Simulation summary

C14H20MnN2O10 (P-1, #2) was studied in r2SCAN + spin-orbit coupling, where its magnetocrystalline anisotropy constant equals 0.0056 MJ/m³, its magneto-crystalline anisotropy energy E_MCA equals 0.014 meV per magnetic atom and its total spin magnetisation (μ₀M_spin) equals 0.14 T.
Within r2SCAN + spin-orbit coupling, Ge3 Mn1 Ni4 Y2 (P-4m2, #115) is found to have a magnetocrystalline anisotropy constant of 0.051 MJ/m³ and a magneto-crystalline anisotropy energy E_MCA of 0.050 meV per magnetic atom.
Ge3 La2 Mn1 Ni4 (P-4m2, #115) was studied in r2SCAN + spin-orbit coupling, where its magnetocrystalline anisotropy constant equals 0.096 MJ/m³ and its magneto-crystalline anisotropy energy E_MCA equals 0.10 meV per magnetic atom.
Within r2SCAN + spin-orbit coupling, Mn1 Ru1 Zn2 (P4/mmm, #123) is found to have a magnetocrystalline anisotropy constant of 2.50 MJ/m³, a magneto-crystalline anisotropy energy E_MCA of 0.85 meV per magnetic atom, a magnetocrystalline anisotropy field μ₀H_A of 6.5 T, a κ (magnetic hardness) of 1.84, a theoretical maximum energy product of 184 kJ/m³ and a total spin magnetisation (μ₀M_spin) of 0.96 T.
Within r2SCAN + spin-orbit coupling, As2 Co1 Fe1 La1 (I-4m2, #119) is found to have a magnetocrystalline anisotropy constant of 1.27 MJ/m³ and a magneto-crystalline anisotropy energy E_MCA of 0.36 meV per magnetic atom.
Fe1 Ga2 Pt9 (P4/mmm, #123) was studied in r2SCAN + spin-orbit coupling, where its magnetocrystalline anisotropy constant equals 0.61 MJ/m³ and its magneto-crystalline anisotropy energy E_MCA equals 0.68 meV per magnetic atom.
Fe8 Hf1 Zr3 (R3m, #160) was studied in r2SCAN + spin-orbit coupling, where its magnetocrystalline anisotropy constant equals 0.51 MJ/m³, its magneto-crystalline anisotropy energy E_MCA equals 0.071 meV per magnetic atom, its magnetocrystalline anisotropy field μ₀H_A equals 1.4 T, its κ (magnetic hardness) equals 0.85, its theoretical maximum energy product equals 177 kJ/m³ and its total spin magnetisation (μ₀M_spin) equals 0.94 T.
Mg1 P4 V6 (P-6m2, #187) was studied in r2SCAN + spin-orbit coupling, where its magnetocrystalline anisotropy constant equals 0.081 MJ/m³, its magneto-crystalline anisotropy energy E_MCA equals 0.013 meV per magnetic atom and its total spin magnetisation (μ₀M_spin) equals 0.13 T.
MnFeN2 (R3m) was studied in r2SCAN + spin-orbit coupling, where its magnetocrystalline anisotropy constant equals 0.48 MJ/m³ and its magneto-crystalline anisotropy energy E_MCA equals 0.064 meV per magnetic atom.
Within r2SCAN + spin-orbit coupling, Cr2CoIr5 (Amm2) is found to have a magnetocrystalline anisotropy constant of 3.86 MJ/m³, a magneto-crystalline anisotropy energy E_MCA of 0.86 meV per magnetic atom and a total spin magnetisation (μ₀M_spin) of 0.09 T.
Within r2SCAN + spin-orbit coupling, Fe1 Pt9 Rh2 (P4/mmm, #123) is found to have a magnetocrystalline anisotropy constant of 1.33 MJ/m³ and a magneto-crystalline anisotropy energy E_MCA of 1.5 meV per magnetic atom.
Co2Rh2Pt (C2/m) was studied in r2SCAN + spin-orbit coupling, where its magnetocrystalline anisotropy constant equals 6.28 MJ/m³, its magneto-crystalline anisotropy energy E_MCA equals 1.3 meV per magnetic atom, its magnetocrystalline anisotropy field μ₀H_A equals 15 T, its κ (magnetic hardness) equals 2.60, its theoretical maximum energy product equals 232 kJ/m³ and its total spin magnetisation (μ₀M_spin) equals 1.08 T.